Calculated properties

Task: estimate the PBEsol with spin–orbit coupling result for tetragonal Sc$_4$SbTe$_3$ (I4/mmm).
Answer: room-temperature resistivity 38 uOhm cm

Q: What does r2SCAN with spin–orbit coupling give for rhombohedral Te$_2$Se (R3m) (remark: The undoped crystal's own electrons and holes change the coefficient by 10 μV/K or more up to 10¹⁹ per cm³ at 600 K and up to 10²⁰ at 900 K, and the second set's often at heavier doping and lower temperature too. Those values, of which some even have their sign reversed, hang on the gap, and on giving electrons and holes the same relaxation time. r2SCAN usually makes a gap too narrow. HSE06 gives these bands a gap of 0.41 eV)?
A: The Seebeck coefficient at zero doping and T = 300 K is -54 μV/K, the Seebeck coefficient at zero doping and T = 600 K is -24 μV/K and the Seebeck coefficient at zero doping and T = 900 K is -21 μV/K.

Q: What does r2SCAN+rVV10 give for BAs(110) (F$\bar{4}$3m) grown on SiC$_2$N$_4$(110) (Pn$\bar{3}$m)?
A: The d$_{min}$ (film–substrate) is 1.45 Å and the interface dipole potential is 0.335 eV.

Q: What does r2SCAN+rVV10 shifted to the HSE06 gap give for NaCl-type TlI?
A: The refractive index in the long-wavelength limit is 2.39, the ion-clamped dielectric constant is 5.73, the refractive index n (λ = 589 nm) is 2.59, the E$_{onset}$ (direct absorption, α = 1/μm) is 2.69 eV, the calculated onset–gap separation (E$_{onset}$ − E$_{gap}$) is 0.10 eV and the E$_{onset}$ (direct absorption, α = 10/μm) is 3.50 eV.
Measurements on TlI (Cmcm) find an electronic permittivity of 7.7 (square of refractive index, labelled sodium D line). Measurements on TlI (β) find a refractive index of 2.78 (at 750 nm).

Q: What does PBEsol give for orthorhombic VMnIrRh (Pmmm) (+1.5% (001) biaxial strain) (remark: doubtful)?
A: The m$_L$ (most magnetic element) is 0.035 Bohr magnetons, the E(ε) − E(0) is 7.589 meV atom⁻¹ and the ⟨σ$_∥$⟩ (tension positive) is 6.061 GPa.

Q: What does r2SCAN give for orthorhombic Ti$_3$Be$_2$Ge$_2$ (Immm)?
A: The V/N is 14 Å³/atom.

Task: estimate the r2SCAN+rVV10 result for amorphous aluminum germanium oxide (Al$_{0.5}$Ge$_{0.5}$O$_{1.75}$) (remark: a learned potential made the glass; this method failed its lab check; its conductivities tend to be low).
Answer: AF thermal conductivity at 300 K 0.892 W/m·K and thermal diffusivity D at T = 300 K 0.390 mm²/s

Task: estimate the r2SCAN result for TiP2 (I4/mcm).
Answer: reflectance at a wavelength of 450 nm 47 %, reflectance at a wavelength of 550 nm 50 %, reflectance at a wavelength of 633 nm 48 % and reflectance at a wavelength of 650 nm 48 %